| crystal | space group | functional | electronic density of states at the Fermi level N(E$_{F}$) [per eV per atom] |
|---|---|---|---|
| tetragonal AgCa$_{2}$Sn$_{4}$Zn$_{3}$ | P$\bar{4}$m2 | DFT (r2SCAN) | 0.25 |